Simulation summary

formula & space group & theory & intrinsic spin Hall conductivity calculated with HSE06 [ħ/e S/cm] & HSE06 spin Hall conductivity with spin polarization parallel to the spin current [ħ/e S/cm] \\
\hline
SrLa3Te4 & Pm-3m & HSE06, intrinsic part, bands filled at 300 K & -4 & 0 \\